Zr₂NbCN₂ (Imm2) by DFT-r2SCAN -> unit cell volume 142.9 Å³, number of atoms in the cell 12
Mg8Ni3Rh (C2/m) by DFT-PBEsol -> unit cell volume (Z = 2) 397.4 Å³